## Cr5GeB2 (I4/mcm)
DFT (r2SCAN) results
D(EF): 0.28 per eV per atom